DFT results

## Ti4TaCo3 (P4/mmm)
r²SCAN results
electronic DOS in a window of about ±0.2 eV centered on the Fermi energy: 0.979 states/eV per atom

## AgTaNb2W4 (C2/m, no. 12)
GGA-PBEsol results
electronic DOS in a window of about ±0.2 eV centered on the Fermi energy: 0.759 states/eV per atom
isotropic shear modulus μ (Hill approximation): 92.59 GPa
modulus of elasticity (Hill average): 246.8 GPa
ν_VRH: 0.333
polycrystalline longitudinal elastic wave velocity vl: 4.913 km/s
aggregate shear-wave velocity VS: 2.460 km/s

## (101)-oriented Hf4NiAl surface (P4/mcc, no. 124), 6.1 Å film
r2SCAN+rVV10 results
electronic DOS in a window of about ±0.2 eV centered on the Fermi energy: 1.068 states/eV per atom

## Cu6AlGe (P-6m2, no. 187)
GGA-PBEsol results
electronic DOS in a window of about ±0.2 eV centered on the Fermi energy: 0.323 states/eV per atom

## SrCu2GeP (I4mm, no. 107), on the lattice of SrPd2GeP
SCAN results
electronic DOS in a window of about ±0.2 eV centered on the Fermi energy: 0.262 states/eV per atom

## Ni3Ga2Se2 (R-3m, no. 166)
rev-vdW-DF2 results
electronic DOS in a window of about ±0.2 eV centered on the Fermi energy: 0.532 states/eV per atom

## MgAgInSn (Cm, no. 8)
OFR2 results
electronic DOS in a window of about ±0.2 eV centered on the Fermi energy: 0.312 states/eV per atom
avg. Fermi velocity vF: 6.680 10⁵ m/s

## U2BiN2 (I4/mmm, no. 139), +2.4% biaxial strain in the (001) plane, other dimensions held
LDA results
electronic DOS in a window of about ±0.2 eV centered on the Fermi energy: 2.029 states/eV per atom
spin polarization around the Fermi energy: 96.27 %
highest spin magnetic moment among all atomic sites: 1.218 μB

## Zr2O (P-3m1)
revTPSS results
electronic DOS in a window of about ±0.2 eV centered on the Fermi energy: 0.329 states/eV per atom
avg. Fermi velocity vF: 4.919 10⁵ m/s

## TaNbCo3Al3 (P4mm, no. 99), +1% biaxial strain in the (001) plane
LDA results
electronic DOS in a window of about ±0.2 eV centered on the Fermi energy: 0.832 states/eV per atom

## TaIr4Al5 (P4/mmm)
r2SCAN+SOC results
electronic DOS in a window of about ±0.2 eV centered on the Fermi energy: 0.220 states/eV per atom

## La3ZnIn2 (P4/mmm, no. 123)
r2SCAN+SOC results
electronic DOS in a window of about ±0.2 eV centered on the Fermi energy: 0.800 states/eV per atom